DFT results

Q: What does PBEsol give for Cu2GeTe3 (space group Imm2)?
A: The lowest optical phonon at the zone centre (negative if imaginary) is 46.13 cm⁻¹.

Q: What does HSE06 give for a sheet of Mo$_{2}$Se$_{3}$Te (remark: doubtful)?
A: The ionization potential is 5.9 eV.

Q: What does r2SCAN+U give for strontium iron niobate (Sr$_{2}$FeNbO$_{6}$) (space group #123)?
A: The energy above hull is 25 meV/atom and the density is 5.51 g/cm³.

Task: estimate the r2SCAN result for Nb$_{5}$Ru$_{6}$Sb (space group #71).
Answer: computed band gap with spin-orbit coupling 0.00 eV

Q: What does r2SCAN give for RbCuF3 (space group P4/mbm)?
A: The net moment is 0.0 μB per atom.

Task: estimate the r2SCAN + spin-orbit coupling result for holes in CdZnS$_{2}$ (space group #26).
Answer: highest power factor over relaxation time (with a coefficient of at least 100 microvolt per K, 300 K) 8.7 ×10¹⁰ W/(m K² s)

Q: What does r2SCAN+rVV10 give for Mn$_{4}$Sb$_{2}$S$_{7}$ (space group #2)?
A: The bulk modulus is 63 GPa.

Task: estimate the r2SCAN result for CuAl2AsSe2 (space group I-4m2).
Answer: electron density of states mass 0.23 m_e, effective density of conduction states at 300 K 2.8e+18 per cm³, distance to the next conduction band 0.88 eV, hole mass 0.89 m_e, hole density of states mass 2.0 m_e and effective density of valence states at 300 K 7e+19 per cm³

Q: What does r2SCAN give for Ni$_{4}$Si (space group #87)?
A: The elastic constant (C16) is -54.0 GPa.

Task: estimate the HSE06+D3 result for cobalt triantimonide skutterudite.
Answer: computed least direct gap 0.97 eV
As measured, CoSb3 (Im-3) has a band gap of 0.04 eV (skutterudite, single crystal, Shubnikov-de Haas).

Task: estimate the r2SCAN result for TiMnPt$_{2}$ (space group #47).
Answer: net moment 0.0 μB per atom

Q: What does r2SCAN give for K$_{2}$NaLa$_{2}$V$_{3}$O$_{12}$ (space group #15)?
A: The volume is 16 Å³ per atom.